First-principles data

At the G0W0+BSE level, La2ScGaO6 [C2/m] shows a n(589 nm) with excitonic effects of 2.204. According to HSE06+BSE, ZnGaNO [Pmc21] (on the lattice of ZnAlNO) has a n(589 nm) with excitonic effects of 2.308. At the HSE06+BSE level, BaPbHf2O6 [Imm2] shows a n(589 nm) with excitonic effects of 2.388. According to HSE06+BSE, SrBaSeTe [R3m] has a n(589 nm) with excitonic effects of 2.750.